First-principles data

HSE06 hybrid DFT run on triclinic Fe7Sb10O18Cl8 in P-1, no. 2 finished: theoretical monolayer energy gap = 2.43 eV
r2SCAN+rVV10 run on rhombohedral Ba2MgCu2 in R-3m, no. 166 finished: theoretical monolayer energy gap = 0.00 eV
HSE06 hybrid DFT run on monoclinic MnTeS4 in P2/m, no. 10 finished: theoretical monolayer energy gap = 0.23 eV
HSE06 hybrid DFT run on triclinic VBr3 in P-1, no. 2 finished: theoretical monolayer energy gap = 2.43 eV
r2SCAN+rVV10 run on rhombohedral PbMg3Br8 in R-3m, no. 166 finished: theoretical monolayer energy gap = 3.86 eV, theoretical minimum direct band gap of the monolayer = 4.33 eV, theoretical monolayer band gap with spin-orbit coupling = 3.29 eV
HSE06 hybrid DFT run on triclinic C2H8Li2N10O3 in P-1, no. 2 finished: theoretical monolayer energy gap = 5.31 eV
r2SCAN+rVV10 run on monoclinic Sn3WO6 in C2/c, no. 15 finished: theoretical monolayer energy gap = 2.07 eV, theoretical monolayer band gap with spin-orbit coupling = 2.06 eV
HSE06 hybrid DFT run on monoclinic Ta2VS6 in Cm, no. 8 finished: theoretical monolayer energy gap = 1.09 eV